First-principles data

| crystal | theory | remark | ideal work of separation [J/m^2] |
|---|---|---|---|
| P63/mmc VP(10-10) on R-3m Sr2NBr(10-11) | r2SCAN+rVV10 | this method failed a lab check: work of separation | 0.67 |